First-principles data

Compound & Symmetry & System & Functional & Remark & Result \\
\hline
Be$_{2}$VBO$_{6}$ & C2 & - & r2SCAN & - & shear modulus of elasticity 82 GPa; modulus of elasticity in tension 205 GPa \\
KVOCl$_{4}$ & C2 & - & r2SCAN+SOC & - & valence-band spin splitting 3 meV; conduction-band spin splitting 2 meV \\
TiIrO$_{4}$ (010) surface & Cmmm & - & r2SCAN & - & work function φ 5.98 eV \\
ZnRh$_{2}$B & No. 160 & - & r2SCAN & - & σ$_{abs}$/V for a small spherical nanoparticle in water at λ = 400–700 nm 18 μm²/μm³; σ$_{abs}$/V for a small spherical nanoparticle in water at λ = 700–1350 nm 8.7 μm²/μm³ \\
cubic double perovskite Ba$_{2}$CaReO$_{6}$ & - & - & r2SCAN & - & formation enthalpy -2.78 eV atom⁻¹ \\
Zn3In2Se6 & R3 & interstitial H, in the growth that favours it most & r2SCAN+rVV10 with HSE06 band edges & - & defect formation energy at the valence band maximum (q = +1) 0.40 eV; defect formation energy at the valence band maximum (q = -1) 3.46 eV \\
Cr$_{4}$Zr$_{3}$NbF$_{24}$ & Pm & - & r2SCAN+U & - & b-axis electron effective mass 23 m0 \\
La2Pt2Ga & Cmmm & - & r2SCAN & - & average Bader charge of La 1.50 e; average Bader charge of Pt -1.26 e; average Bader charge of Ga -0.49 e \\
diamond-cubic Ge & - & substitutional Zn, in the growth limit that most favours this defect & r2SCAN with HSE06 band edges & further charges may be stable & defect formation energy at the valence band maximum (q = -1) 1.17 eV; defect formation energy at the valence band maximum (q = -2) 1.44 eV \\
ReTeS & F$\bar{4}$3m & - & r2SCAN & - & Pugh ratio (K/G) 1.65; speed of sound (longitudinal) 4.06 km s⁻¹; S-wave velocity V$_{S}$ 2.35 km s⁻¹; mean acoustic wave velocity 2.61 km s⁻¹; θ$_{D}$ 278 K; κ$_{min}$ 0.63 W/(m·K) \\
SrRh$_{2}$Ge$_{2}$ & I4/mmm & n-type carriers & r2SCAN+SOC & The undoped crystal's own electrons and holes change the coefficient by 10 μV/K or more up to 10²¹ per cm³ at 300 K, up to 10²¹ at 600 K and up to 10²¹ at 900 K, and the second set's often at heavier doping and lower temperature too. Those values hang on the overlap, and on giving electrons and holes the same relaxation time & Seebeck coefficient at 600 K and a carrier concentration of 1e+18 cm⁻³ -2 μV/K; Seebeck coefficient at 600 K and a carrier concentration of 1e+19 cm⁻³ -2 μV/K; Seebeck coefficient at 600 K and a carrier concentration of 1e+20 cm⁻³ -2 μV/K; Seebeck coefficient at 600 K and a carrier concentration of 1e+21 cm⁻³ -1 μV/K \\
BaLaMg6 & Amm2 & - & r2SCAN & - & imaginary part of the interband dielectric function at 3 eV 7.7; imaginary part of the interband dielectric function at 5 eV 3.0 \\